Simulation summary

Calculations on BeGa<sub>2</sub>SiN<sub>4</sub> [I-4] with r2SCAN meta-GGA yield a cell volume of 155.8 Å³ and a number of formula units Z of 2.

With r2SCAN meta-GGA, we obtain for CaAu<sub>3</sub>InAl [C2/c] a conventional cell volume (Z = 4) of 520.1 Å³.

Calculations on zinc-blende GaAs with CHGNet 0.3.0+D3(BJ) (machine-learned potential) yield a cell volume of 179.1 Å³ and a number of atoms in the cell of 8.

With SevenNet-l3i5 (machine-learned potential), we obtain for ordered In<sub>1.5</sub>Al<sub>0.5</sub>O<sub>3</sub> [R3] a volume of the unit cell (hexagonal axes) of 358.6 Å³, a number of atoms in the cell of 30 and a volume per atom of 11.95 Å³.

With GGA-PBE, we obtain for NbAs [I4<sub>1</sub>md] a unit cell volume of 141.7 Å³ and a number of formula units Z of 4.

Calculations on Ca<sub>2</sub>BeP<sub>2</sub> [Pmmn] with r2SCAN meta-GGA yield a cell volume V (10 atoms) of 204.8 Å³ and a volume per atom of 20.48 Å³.

With HSE06 hybrid DFT, we obtain for TiMoCN [P4mm] a unit cell volume of 78.29 Å³ and a number of formula units Z of 2.

With HSE06 hybrid DFT, we obtain for La2SnN2Se2 [I4/mmm] a conventional cell volume (Z = 2) of 276.9 Å³.

With r2SCAN+U, we obtain for K2NiWO2(PO4)2 [P41212] a unit cell volume of 901.8 Å³ and a number of atoms in the cell of 64.

With GGA-PBEsol, we obtain for RuNi5 [Pmmn] a unit cell volume (12 atoms) of 131.0 Å³.

With GGA-PBE, we obtain for SmZn<sub>5</sub> [P6/mmm] a unit cell volume of 105.1 Å³, a number of formula units Z of 1 and a volume per atom of 17.52 Å³.

With r2SCAN+rVV10, we obtain for Pb<sub>23</sub>TiSn<sub>8</sub>Te<sub>32</sub> [Cm] a unit-cell volume (128 atoms) of 4284 Å³.

Calculations on CaFeBi<sub>2</sub>O<sub>6</sub> [R3] with GGA-PBEsol yield a conventional cell volume (hexagonal axes) of 389.6 Å³, a number of atoms in the cell of 30 and a volume per atom of 12.99 Å³.

Calculations on NaAuI3 [C2/m] with HSE06 hybrid DFT yield a unit cell volume of 789.1 Å³ and a number of atoms in the cell of 20.

With PET-OMAD-S (machine-learned potential), we obtain for MgGaP [P4/nmm] a cell volume V (6 atoms) of 114.9 Å³.

Calculations on Sr<sub>6</sub>GaN<sub>5</sub> [P6<sub>3</sub>/mcm] with r2SCAN meta-GGA yield a unit cell volume of 500.6 Å³, a number of formula units Z of 2 and a volume per atom of 20.86 Å³.

With r2SCAN meta-GGA, we obtain for EuZn<sub>2</sub>GaSi [I4mm] a volume of the unit cell of 185.5 Å³ and a number of formula units Z of 2.

Calculations on Au<sub>2</sub>Cu<sub>2</sub>Sn [P4/mbm] with PET-OMat-S (machine-learned potential) yield a unit cell volume (10 atoms) of 169.5 Å³.

With SG4, we obtain for LiY<sub>4</sub>Zn<sub>2</sub>Al [R-3m] a unit cell volume (hexagonal axes) of 546.3 Å³ and a number of formula units Z of 3.

With r2SCAN meta-GGA, we obtain for CsUO<sub>3</sub>Cl [C2/m] a cell volume (Z = 4) of 572.6 Å³ and a volume per atom of 23.86 Å³.

With r2SCAN meta-GGA, we obtain for Li<sub>3</sub>Rh<sub>2</sub>Ga [Fddd] a cell volume V (48 atoms) of 629.3 Å³.

With PBE+U, we obtain for CuGaW<sub>2</sub>O<sub>8</sub> [P2] a unit cell volume (12 atoms) of 135.2 Å³.

Calculations on Sn4SSe3 [P-1] with rVV10 (remark: doubtful: the k-mesh, or the interpolation on it, may be too coarse) yield a unit cell volume of 444.2 Å³ and a number of formula units Z of 2.

Calculations on Ta<sub>2</sub>RuH [Immm] with rev-vdW-DF2 yield a unit cell volume (8 atoms) of 103.9 Å³.

With r2SCAN meta-GGA, we obtain for Y<sub>2</sub>Ni<sub>12</sub>As<sub>7</sub> [P-6] a unit cell volume of 284.8 Å³ and a number of formula units Z of 1.

With r2SCAN+D4, we obtain for Os2Si3 [Pbcn] a volume of the unit cell of 556.4 Å³ and a number of atoms in the cell of 40.

With HSE06 hybrid DFT, we obtain for BiInF<sub>6</sub> [R-3] (remark: doubtful: it relaxed to a cell whose proportions differ from the given one's by over 8%) a unit cell volume (hexagonal axes, Z = 3) of 470.4 Å³.

Calculations on AgZnGaTe<sub>3</sub> [P1] with r2SCAN meta-GGA yield a cell volume V (Z = 1) of 180.1 Å³.

With r2SCAN+rVV10, we obtain for Co<sub>5</sub>RhTe<sub>12</sub> [C2/m] a volume of the unit cell (36 atoms) of 839.9 Å³ and a volume per atom of 23.33 Å³.

With HSE06 hybrid DFT, we obtain for DyO(NO<sub>3</sub>) [Aem2] a volume of the unit cell (24 atoms) of 337.0 Å³.

Calculations on Mg<sub>2</sub>GeO<sub>4</sub> [Fd-3m] with r2SCAN+rVV10 yield a unit cell volume (Z = 8) of 557.2 Å³ and a volume per atom of 9.950 Å³.

Calculations on hexagonal-diamond Ge [P63/mmc] with CHGNet 0.3.0 (machine-learned potential) yield a unit cell volume of 95.41 Å³ and a number of atoms in the cell of 4.